Simulation summary

- CdLaCsO3 [P2_1/m]: r2SCAN meta-GGA distance to the next valence band 0.00 eV
- Cu2Se3 [C2]: r²SCAN+rVV10 volume 19.3 Å³ per atom
- BiSbTe3 [P2/m]: r²SCAN+rVV10 barrier to sliding 2.62 meV/Å², barrier to sliding, at the harder gap if there are two 2.62 meV/Å²
- CsYbBr3 [Pm-3m]: r²SCAN with spin–orbit coupling (remark: The undoped crystal's own electrons and holes change the coefficient by 10 μV/K or more up to 10¹⁸ per cm³ at 300 K, up to 10²⁰ at 600 K and up to 10²¹ at 900 K, and the second set's often at heavier doping and lower temperature too. Those values, of which some even have their sign reversed, hang on the gap, and on giving electrons and holes the same relaxation time. r2SCAN usually makes a gap too narrow. HSE06 gives these bands a gap of 2.36 eV; The holes are so heavy that they may hop rather than move in bands, which the calculation assumes) undoped conductivity over relaxation time (300 K) 0.0021 ×10¹⁸ per Ω m s, undoped conductivity over relaxation time (600 K) 0.40 ×10¹⁸ per Ω m s, undoped conductivity over relaxation time (900 K) 2.4 ×10¹⁸ per Ω m s
- Ta2CuBa3O9 [C2/m]: r2SCAN meta-GGA energy above hull 0.0 meV/atom, cohesive energy 6.40 eV/atom, density 7.92 g/cm³, formation energy with spin-orbit coupling -2.962 eV/atom
- Tl2Ba2Ca3Cu4O12 [I4/mmm]: r²SCAN+U field gradient Vzz (Tl) -73.2 ×10²¹ V/m², field gradient's asymmetry (Tl) 0.00, field gradient Vzz (Ba) -0.97 ×10²¹ V/m², field gradient's asymmetry (Ba) 0.00, quadrupole coupling size (Ba) 5.54 MHz, highest NQR line (Ba) 2.77 MHz
- NiY2Si3 [P6/mmm]: r2SCAN meta-GGA elastic constant (C11) 263 GPa, elastic constant (C12) 76.2 GPa, elastic constant (C13) 47.4 GPa, elastic constant (C33) 167 GPa, elastic constant (C44) 71.2 GPa
- AgCsO2 [Pmmm]: GW (G0W0 from r²SCAN) calculated band gap 2.35 eV